| Formula | Symmetry | System | Method | Result |
|---|---|---|---|---|
| rhombohedral LuTaRu4Sn2(11-20) slab | R-3m | - | DFT (r2SCAN) | specific surface energy 2.1 J m-2 |
| trigonal BaMn2F6(10-10) slab | P-31m | half a plane of BaF2 termination above Mn | r2SCAN+U | Δz of surface F (positive away from the slab center) -0.09 Å; Δz of surface Ba (positive away from the slab center) -0.73 Å |
| triclinic C11H12CuMoN2O9P2 | P-1 | - | r2SCAN+rVV10 | molybdenum 4d occupation number per atom 3.4; centre of gravity of the occupied Mo 4d states with respect to the top of the valence band -4.85 eV; carbon 2p occupation number per atom 2.9; centre of gravity of the occupied C 2p states with respect to the top of the valence band -5.20 eV; phosphorus 3p occupation number per atom 1.2; centre of gravity of the occupied P 3p states with respect to the top of the valence band -5.63 eV |
| monoclinic Sr2FeMoO6 | P21/c | - | r2SCAN+U | ΔH_f -2.6 eV atom⁻¹ |
| orthorhombic BaMgSi | Pnma | - | HSE06+SOC | n_i(300 K) 2.1e+16 cm⁻³; n_i(600 K) 2.1e+18 cm⁻³; n_i(900 K) 1.3e+19 cm⁻³ |
| monoclinic Mo3WS12 | Cm | - | r2SCAN+rVV10 | mean atomic volume 24 Å³/atom |
| monoclinic Cu5AsSe6 | C2/m | - | hybrid DFT (HSE06) | calculated E_gap 0.0 eV |
| monoclinic Fr2H2Se | C2/c | - | r2SCAN+rVV10 shifted to the HSE06 gap | refractive index (589 nm, 22° from c) 2.07; refractive index at 589 nm for light polarized along b 2.11; refractive index n at 43° from [100] (λ = 589 nm) 2.11 |
| orthorhombic PdNi2AuSn2 | Cmmm | - | hybrid DFT (HSE06) | density of states within about 0.4 eV of the Fermi energy 0.335 states/eV per atom |
| Co2HfGa | Fm-3m | elements: metals | DFT (r2SCAN) | lowest E_f (antisite pair) 2.22 eV |
| K2Ni(CO3)2 | R-3m | - | r2SCAN+U | largest sphere-integrated spin magnetisation 1.76 μB |
| tetragonal Mn3FeCo4(101) slab | P4/mmm | Mn termination above Co, Mn, Co and Mn | DFT (r2SCAN) | work function φ 3.9 eV |
| Fe11Si5 | Pm-3m | - | PBEsol+DMFT at 600 K with a fixed double counting, paramagnetic | paramagnetic DMFT band gap 0.0 eV; largest instantaneous local magnetic moment along one axis from DMFT 2.63 μB; largest long-time local moment (z component, paramagnetic DMFT) 2.37 μB |
| Pr2Co12P7 | P-6 | - | DFT (r2SCAN) | G 103 GPa; Young's modulus (Y) 261 GPa; Poisson ratio 0.27; ρ 7.72 g/cc; bulk modulus under hydrostatic loading 186 GPa; universal anisotropy index A^U 0.02 |
| LaRhAs | I41md | (001) surface, ending in Rh over As | DFT (r2SCAN) | work function φ 4.7 eV |
| RbLiNp2S4 | Cmcm | - | DFT (r2SCAN) | average QTAIM atomic volume of Rb 27.5 Å³; average QTAIM atomic volume of Li 3.4 Å³; average QTAIM atomic volume of Np 21.7 Å³; average QTAIM atomic volume of S 32.8 Å³ |
| GaAl5Sb6 | P-4m2 | - | PET-OMAD-S+D3(BJ) (machine-learned potential) | mean phonon thermal conductivity κ_ph at a temperature of 300 K 29.43 W/(m K); κ_L perpendicular to c at room temperature 31.11 W/(m K); lattice contribution to the c-axis thermal conductivity at room temperature 26.06 W/(m K); orientation-averaged phonon thermal conductivity at room temperature for isotopically pure material 29.97 W/(m K) |
| Al3PAsSb | C222 | -2% uniaxial strain along [010] | B3PW91 | calculated smallest valence-to-conduction band gap at the same k-point 2.227 eV |
| C15 Laves phase BaPd2(111) slab | - | Pd termination above Ba and, on the other side, Ba termination above 3 Pd | DFT (r2SCAN) | average surface energy of the two slab faces 0.85 J m-2; tensile surface stress averaged over both faces and all in-plane directions 2.1 N/m |
| Cu3O2(SO4) | P21 | - | r2SCAN+U | energy above hull (E_hull) 79 meV atom⁻¹; ρ 4.76 g/cc |
| orthorhombic Zr3RhPt2ZnIn2 | Amm2 | - | DFT (r2SCAN) | mean imaginary part of the interband dielectric function from 800 to 2500 nm 27 |
| orthorhombic LiEuPSe4 | Ama2 | - | r2SCAN+rVV10 | magnitude of e²qQ/h at the Eu site 237 MHz; highest-frequency Eu NQR line 70.9 MHz; P-site V_zz 0.78 ×10²¹ V/m²; P-site field-gradient asymmetry parameter 0.43 |
| trigonal ZrSe2 | P-3m1 | - | HSE06+D3 | mean atomic volume 24 Å³/atom |
| orthorhombic CaMnB4 | Cmmm | - | DFT (r2SCAN) | elastic tensor component C11 433 GPa; elastic tensor component C12 57.8 GPa; elastic tensor component C13 50.7 GPa; elastic tensor component C22 449 GPa; elastic tensor component C23 56.1 GPa; elastic tensor component C33 317 GPa |